r²SCAN run on tetragonal PdRh₆Mn [P4/mmm] finished: 3d-projected local density of states at the Fermi level per eV per manganese atom = 0.77, 4d-projected local density of states at the Fermi level per eV per rhodium atom = 1.55, 4d-projected local density of states at the Fermi level per eV per palladium atom = 0.90
r2SCAN+rVV10 run on Cmce P (010) grown on R3̄m CuInO₂ (011̄2) finished: work of separation per unit area = 0.49 J/m^2, minimum atom–atom distance between film and substrate = 2.77 Å, dipole potential step across the interface = -0.13 eV
HSE06 with spin-orbit coupling run on rhombohedral SnIn₃Pt₃PdTi₄Li₃ [R3m] finished: calculated E_g = 1.07 eV
r²SCAN run on Co3Ir [Cmmm] finished: ρλ along the worst axis = 7.08 ×10⁻¹⁶ Ω m², current spin polarisation P = 7 %
r²SCAN run on Ba2MgAgZn2 [Ibam] finished: Mg quadrupolar coupling magnitude = 5.73 MHz, Mg NQR frequency ν_NQR (highest line) = 1.53 MHz, V_zz(Ag) = 6.52 ×10²¹ V/m², EFG asymmetry (Ag) = 0.51, V_zz(Zn) = -1.70 ×10²¹ V/m², EFG asymmetry (Zn) = 0.26
r2SCAN+rVV10 run on P3̄m1 CaZn₂As₂ (0001) grown on Cmcm KCuO₂ (010), coincidence cell 3 finished: work of separation per unit area = 0.181 J/m^2, minimum atom–atom distance between film and substrate = 3.17 Å, dipole potential step across the interface = 0.785 eV
r²SCAN run on tetragonal ZnRu₅Ti₄ [P4/mmm] finished: elastic constant C11 = 416 GPa, elastic constant C12 = 132 GPa, elastic constant C13 = 131 GPa, elastic constant C33 = 380 GPa, elastic constant C44 = 86.4 GPa, elastic constant C66 = 104 GPa
PET-MAD-S 1.6 (machine-learned potential) run on WMoO5 [Pmma] finished: mean atomic volume = 12.0 Å3/atom
HSE06 run on cubic Cu₇LaO₁₂ (110) surface [Im3̄], top layer 2 O, then O, from the bulk band edges finished: VBM depth below vacuum = 7.32 eV
r²SCAN run on orthorhombic Al₃Co₅ (110) surface [Cmmm], top layer CoAl, then 2 Co finished: work function = 4.37 eV
HSE06 run on monoclinic bismuth diselenide (BiSe₂) [C2/m] finished: calculated E_g = 1.41 eV
r2SCAN+U run on Sr2FeAlO5 [Ima2] finished: shear modulus G = 65 GPa, E-modulus = 167 GPa
r2SCAN shifted to the HSE06 gap run on monoclinic KBaSiO₄H [P2₁] finished: long-wavelength refractive index = 1.62, electronic dielectric constant = 2.63, refractive index n (λ = 589 nm) = 1.64, double refraction at long wavelengths = 0.017, birefringence (λ = 589 nm) = 0.017, Abbe number = 61
r²SCAN run on hexagonal Al₃Ta₂Hf₂ (101̄1) surface [P6/mmm], top layer a half layer of Al, then Ta finished: displacement of surface aluminum atoms away from the middle of the slab = -0.06 Å
mBEEF run on NbMoAs2 [P3m1] (remark: doubtful: it includes the strain energy of another functional's geometry) finished: formation energy from the elements = -0.47 eV atom⁻¹
HSE06+SOC run on PO2F [P212121], electrons finished: thermopower S with 1e+18 carriers/cm³ at 900 K = -566 μV K⁻¹, thermopower S with 1e+19 carriers/cm³ at 900 K = -369 μV K⁻¹, thermopower S with 1e+20 carriers/cm³ at 900 K = -183 μV K⁻¹